| crystal | symmetry | theory | magnetic moment [μB per formula unit] |
|---|---|---|---|
| trigonal TlGd(SeO4)2 | P-3m1 | r²SCAN | 7.00 |